Computed values

Cl2F4K2W (C2/m); r²SCAN+U; electron density of states mass 13 m_e; effective density of conduction states at 300 K 1.2e+21 per cm³; distance to the next conduction band of its spin 0.98 eV; hole mass 24 m_e; hole density of states mass 11 m_e; effective density of valence states at 300 K 8.9e+20 per cm³
CsPo2Tl3 (Immm); r²SCAN+rVV10; field gradient Vzz (Cs) -3.23 ×10²¹ V/m²; field gradient's asymmetry (Cs) 0.79; quadrupole coupling size (Cs) 0.268 MHz; highest NQR line (Cs) 0.054 MHz
SrSn2Ge2 (P-3m1); r2SCAN meta-GGA; field gradient Vzz (Ge) -6.17 ×10²¹ V/m²; field gradient's asymmetry (Ge) 0.00; quadrupole coupling size (Ge) 29.3 MHz; highest NQR line (Ge) 4.88 MHz
spinel CuHf2S4; r2SCAN meta-GGA; field gradient's asymmetry (S) 0.00; quadrupole coupling size (S) 4.08 MHz; highest NQR line (S) 2.04 MHz
Tm on CdTe(110); r2SCAN meta-GGA; interface energy -1.93 J/m²
TiMoB2 (Pmc21); r2SCAN meta-GGA; nearest neighbours (B–B) 1.83 Å; nearest neighbours (Mo–B) 2.32 Å; nearest neighbours (Ti–B) 2.32 Å
Bi4Se3S3 (Pmc21), Se vacancy, site 2a at 0 0.05 0.71, in the growth that favours it most; r²SCAN+rVV10 with HSE06 band edges (remark: further charges may be stable); formation energy with Fermi level in mid gap 0.29 eV
BiPd2Y2 (P4/mbm); r2SCAN meta-GGA; plasma frequency 4.45 eV; rms Fermi velocity 5.36 ×10⁵ m/s; resistivity times mean free path 14.9 ×10⁻¹⁶ Ω m²; lowest plasma frequency 3.33 eV; highest plasma frequency 6.10 eV; resistivity times mean free path along best axis 9.08 ×10⁻¹⁶ Ω m²